Calculated properties

- GeSb₄Se₇ (space group P3̄m1): r2SCAN+rVV10 ΔH_f -0.26 eV per atom